CaIr4B4 (P42/nmc, no. 137) by r²SCAN -> mean interband ε2 from 800 to 2500 nm 24